Calculated properties

formula	symmetry	case	theory	highest power factor over relaxation time (300 K) [×10¹⁰ W/(m K² s)]	highest power factor over relaxation time (600 K) [×10¹⁰ W/(m K² s)]	highest power factor over relaxation time (900 K) [×10¹⁰ W/(m K² s)]
HgBeSe2	I-42d	holes	r2SCAN with spin–orbit coupling	7.7	25	43